Calculated properties

According to GGA-PBEsol, L12 TaCo3 has a cell volume V of 46.17 Å³, a number of formula units Z of 1 and a volume per atom of 11.54 Å³. According to r2SCAN+rVV10, CsCdTe2 (space group P21/c, No. 14) has a cell volume V (16 atoms) of 629.6 Å³.